r2SCAN gives intermetallic Ca₃Rh₃Zn₈ [Immm] a plasma frequency of 3.71 eV, an RMS Fermi velocity of 4.92 ×10⁵ m/s, a product of resistivity and mean free path of 19.2 ×10⁻¹⁶ Ω m², a lowest Drude plasma frequency of 2.24 eV, an ω_p,max of 4.92 eV and a ρ × λ (best axis) of 11.8 ×10⁻¹⁶ Ω m².

r2SCAN gives intermetallic Zr₄In₅Al₂ [P2/m] a plasma frequency of 2.68 eV, an RMS Fermi velocity of 3.38 ×10⁵ m/s, a product of resistivity and mean free path of 25.9 ×10⁻¹⁶ Ω m², a lowest Drude plasma frequency of 1.77 eV, an ω_p,max of 3.37 eV and a ρ × λ (best axis) of 18.4 ×10⁻¹⁶ Ω m².

r2SCAN gives intermetallic LaMg₅Pd₂ [Immm] a plasma frequency of 4.85 eV, an RMS Fermi velocity of 5.86 ×10⁵ m/s, a product of resistivity and mean free path of 13.4 ×10⁻¹⁶ Ω m², a lowest Drude plasma frequency of 4.36 eV, an ω_p,max of 5.18 eV and a ρ × λ (best axis) of 11.3 ×10⁻¹⁶ Ω m².

r2SCAN predicts that V4CN [P21/c] has a plasma frequency of 3.90 eV, an RMS Fermi velocity of 3.39 ×10⁵ m/s, a product of resistivity and mean free path of 11.6 ×10⁻¹⁶ Ω m², a lowest Drude plasma frequency of 3.70 eV, an ω_p,max of 4.21 eV and a ρ × λ (best axis) of 10.1 ×10⁻¹⁶ Ω m².